DFT results

r²SCAN predicts that ScSn3 in Pm-3m has a total spin moment of 0.00 μB/formula unit.
r²SCAN gives Zr10C9 in C2/c a magnetic moment of 0.00 μB per formula unit.
HSE06 predicts that LaGdO2S in P3m1 (remark: another spin order may be lower) has a M_tot of 7.0 μB per formula unit.
HSE06 predicts that Cu2MgSiS4 in I-42m has a total magnetic moment of 0.00 μB per formula unit.
r²SCAN gives Hf2Mo2N in P3 a magnetic moment per formula unit of 0.00 μB.
PBEsol predicts that MnCo5Pd2 in I4/mmm (remark: another spin order may be lower) has a net moment per formula unit of 12.42 μB.
r²SCAN predicts that CsBaAu3 in Cmcm has a net moment of 0.00 μB/formula unit.
SCAN+rVV10 predicts that MnGeO2 in Cmc21 has a net moment of 0.00 μB/formula unit.
r2SCAN+rVV10 predicts that Ge2TeSeS2 in C2 has a total magnetic moment of 0.00 μB/formula unit.
r²SCAN predicts that Ra3GaN3 in Pnma has a net moment of 0.00 μB/formula unit.
r2SCAN+U predicts that TiV3O9 in P21 (remark: the magnetic order is undecided) has a net magnetic moment of 1.00 μB/formula unit.
HSE06 predicts that KLiB2O3F2 in R32 has a magnetic moment per formula unit of 0.00 μB.